Calculated properties

Y2ScGa (P4/mmm) | DFT (r2SCAN) | principal component of the electric field gradient at the yttrium site: -0.35 ×10²¹ V/m² | Y-site field-gradient asymmetry parameter: 0.00 | principal component of the electric field gradient at the scandium site: 0.57 ×10²¹ V/m² | Sc-site field-gradient asymmetry parameter: 0.00 | abs(C<sub>Q</sub>) for Sc: 3.05 MHz | highest NQR transition frequency for Sc: 0.654 MHz
Fr2SrP2O7 (C2/c) | DFT (r2SCAN) | principal component of the electric field gradient at the francium site: -16.5 ×10²¹ V/m² | Fr-site field-gradient asymmetry parameter: 0.90 | principal component of the electric field gradient at the strontium site: 5.41 ×10²¹ V/m² | Sr-site field-gradient asymmetry parameter: 0.27 | abs(C<sub>Q</sub>) for Sr: 39.9 MHz | highest NQR transition frequency for Sr: 6.61 MHz
PtYCsTe<sub>3</sub> (P2<sub>1</sub>/m, #11) | r2SCAN+rVV10 | principal component of the electric field gradient at the cesium site: -3.33 ×10²¹ V/m² | Cs-site field-gradient asymmetry parameter: 0.50 | abs(C<sub>Q</sub>) for Cs: 0.276 MHz | highest NQR transition frequency for Cs: 0.058 MHz | principal component of the electric field gradient at the yttrium site: -4.30 ×10²¹ V/m² | Y-site field-gradient asymmetry parameter: 0.41
ZnIr<sub>3</sub>Hf<sub>4</sub> (I4/mmm, #139) | DFT (r2SCAN) | principal component of the electric field gradient at the hafnium site: -11.5 ×10²¹ V/m² | abs(C<sub>Q</sub>) for Hf: 940 MHz | highest NQR transition frequency for Hf: 201 MHz | principal component of the electric field gradient at the zinc site: -2.40 ×10²¹ V/m² | Zn-site field-gradient asymmetry parameter: 0.00
Zn<sub>4</sub>Au<sub>2</sub>Mg (R-3m, #166) | DFT (r2SCAN) | principal component of the electric field gradient at the magnesium site: -0.25 ×10²¹ V/m² | Mg-site field-gradient asymmetry parameter: 0.00 | abs(C<sub>Q</sub>) for Mg: 1.21 MHz | highest NQR transition frequency for Mg: 0.362 MHz
GaIn<sub>2</sub>Ba<sub>2</sub> (C2/m, #12) | DFT (r2SCAN) | principal component of the electric field gradient at the gallium site: 4.20 ×10²¹ V/m² | Ga-site field-gradient asymmetry parameter: 0.47 | abs(C<sub>Q</sub>) for Ga: 17.4 MHz | highest NQR transition frequency for Ga: 8.99 MHz
Ag<sub>3</sub>HBr<sub>4</sub> (P2<sub>1</sub>, #4) | r2SCAN+rVV10 | principal component of the electric field gradient at the hydrogen site: 1.22 ×10²¹ V/m² | H-site field-gradient asymmetry parameter: 0.06 | abs(C<sub>Q</sub>) for H: 0.084 MHz | highest NQR transition frequency for H: 0.065 MHz
ZrCuSr<sub>2</sub>Se<sub>5</sub> (Cmc2<sub>1</sub>, #36) | r2SCAN+rVV10 | principal component of the electric field gradient at the copper site: -2.25 ×10²¹ V/m² | Cu-site field-gradient asymmetry parameter: 0.49 | abs(C<sub>Q</sub>) for Cu: 12.0 MHz | highest NQR transition frequency for Cu: 6.22 MHz | principal component of the electric field gradient at the zirconium site: -4.75 ×10²¹ V/m² | Zr-site field-gradient asymmetry parameter: 0.21